Within r²SCAN, MoSc₅N₆ in C2/m is found to have an energy above the convex hull of 4 meV atom⁻¹, an atomization energy per atom of 6.45 eV atom⁻¹, a density of states at the Fermi energy of 0.12 per eV per atom, a Sommerfeld constant without mass enhancement of 3.5 mJ/(mol K²) and a volumetric mass density of 5.06 g/cm^3.
Within PBEsol+DMFT, GaAl₃Nb₄Zr₄ in Amm2 is found to have a linear specific heat coefficient γ of 27.08 mJ/(mol K²).
Within r²SCAN, SnIrO4 in Cmmm is found to have an energy above the convex hull of 94 meV atom⁻¹, an atomization energy per atom of 4.94 eV atom⁻¹, a density of states at the Fermi energy of 0.14 per eV per atom, a Sommerfeld constant without mass enhancement of 1.98 mJ/(mol K²), a volumetric mass density of 9.04 g/cm^3 and a formation energy E_f calculated with spin–orbit coupling (SOC) of -1.330 eV atom⁻¹.
MoZnMg₂N₄ in I-42m was studied in r²SCAN, where its vibrational entropy S_vib at T = 50 K equals 5.6 J/(mol K), its vibrational entropy S_vib at T = 100 K equals 28.0 J/(mol K), its vibrational entropy S_vib at T = 200 K equals 83.2 J/(mol K), its vibrational entropy S_vib at T = 298 K equals 133.6 J/(mol K), its vibrational entropy S_vib at T = 600 K equals 248.8 J/(mol K) and its vibrational entropy S_vib at T = 1000 K equals 344.8 J/(mol K).
Within PBEsol+DMFT, AlRu₉ in P-6m2 (lattice fixed to that of Ru₉Co) is found to have a linear specific heat coefficient γ of 19.96 mJ/(mol K²).
Ru₂Co₅ in C2/m was studied in PBEsol+DMFT, where its linear specific heat coefficient γ equals 45.976 mJ/(mol K²).
Within r2SCAN, harmonic, ThSi2-type YSi2 in I41/amd is found to have a band-edge frequency ratio f_upper/f_lower of the first phononic bandgap calculated with r2SCAN (1 if no gap exists) of 1, a zero-point energy E_ZP from r2SCAN phonons of 39.8 meV atom⁻¹ and a harmonic vibrational entropy at 298 K from r2SCAN of 87.6 J/(mol K).
The (100) surface plane of RhScLaSi₂ in I-4m2 (d_slab = 4.2 Å) was studied in PBEsol+DMFT, where its linear specific heat coefficient γ equals 7.780 mJ/(mol K²).